Computed values

r2SCAN run on NiCoAsO6 (No. 163) finished: calculated band-gap energy = 0.00 eV
HSE06 run on BaGaNbO5 (No. 15) finished: calculated band-gap energy = 4.44 eV
HSE06 run on LaAuAs (No. 156) finished: calculated band-gap energy = 0.00 eV
HSE06 run on scheelite-type PrAsO4 (remark: 4f levels left out) finished: calculated band-gap energy = 6.22 eV
HSE06 run on SrV4O8 (No. 12) finished: calculated band-gap energy = 1.75 eV
DD-PBE0 run on SnGe3S8 (P1) finished: calculated band-gap energy = 3.24 eV
r2SCAN run on Fe6GaAl (No. 65) finished: calculated band-gap energy = 0.00 eV
HSE06 run on Li4V2(HPO4)3(PO4) (P1) finished: calculated band-gap energy = 0.37 eV